Computed values

## Cd7STe6 in R3m, no. 160, +1% biaxial strain parallel to (0001)
HSE06 results
calculated smallest direct gap: 1.234 eV
energy relative to the unstrained cell: 1.303 meV/atom
mean in-plane stress, positive in tension: 0.732 GPa

## F3Pd in R-3c, no. 167, neutral Pd vacancy (V_Pd), periodic cell with 32 atoms
r2SCAN results
mean outward shift of the defect site's first shell of neighbours: 0.224 Å
largest shift of a host atom: 0.237 Å

## CrIr2MoO10 in P1, no. 1
r2SCAN results
volume: 10.7 Å³/atom

## Rb2Co3S4 in Ibam
r2SCAN results
mean phonon frequency (Rb): 73 cm-1
mean phonon frequency (Co): 170 cm-1
mean phonon frequency (S): 233 cm-1

## ScMgZrAg in P4mm
r2SCAN results
mean Bader charge (Sc): 1.25 e
mean Bader charge (Mg): 1.11 e
mean Bader charge (Zr): -0.89 e
mean Bader charge (Ag): -1.47 e

## Ir2Mg3RuSn3 in P-62m, no. 189
r2SCAN results
wavelength (dip in reflectance): 410 nm
reflectance (dip in reflectance): 33 %

## Na2ZrS3 in C2/m
r2SCAN results
energy above hull: 0.0 meV/atom
cohesive energy: 4.50 eV/atom
density: 3.07 g/cm³

## AgCa2Ni2 in Immm, no. 71
r2SCAN results
states at the Fermi level per eV per atom of its element (Ca 3d): 0.20
states at the Fermi level per eV per atom of its element (Ni 3d): 0.42
states at the Fermi level per eV per atom of its element (Ag 4d): 0.053